Within r2SCAN, triclinic Re₃CsO₆F₁₀ (No. 2) is found to have an effective hole mass along a direction tilted 9° from the c axis of 33 mₑ.
Within r2SCAN, trigonal Cs₂PtC₂ (cesium platinum carbide) (No. 164) is found to have a single-crystal elastic constant C11 of 36.6 GPa, a single-crystal elastic constant C12 of 19.5 GPa, a single-crystal elastic constant C13 of 9.2 GPa, a single-crystal elastic constant C33 of 283 GPa, a single-crystal elastic constant C44 of 4.7 GPa and a single-crystal elastic constant C14 of -2.5 GPa.
TiMoGeC3 (P3m1) (+1.6% biaxial strain in the (0001) plane) was studied in r2SCAN, where its density of states within about 0.4 eV of the Fermi energy equals 0.182 states/eV per atom, its elastic strain energy equals 7.485 meV per atom and its avg. in-plane stress (+ = tension) equals 5.668 GPa.
GeTe3 (P4/mmm) was studied in PBEsol, where its formation energy equals 0.02 eV/atom.